First-principles data

- antiperovskite Rb₃AuO: r2SCAN+rVV10 conventional cell volume (Z = 1) 163.1 Å³
- monoclinic Li₂HfO₃ (lithium hafnium oxide) (space group C2/c, monoclinic): GGA-PBEsol conventional cell volume 234.7 Å³, number of atoms in the cell 24
- monoclinic AgHg₂InSe₃S (space group Cm, monoclinic): mBEEF conventional cell volume (16 atoms) 449.7 Å³
- NiAlGe (space group F-43m): r2SCAN+SOC conventional cell volume (12 atoms) 174.7 Å³, volume per atom 14.56 Å³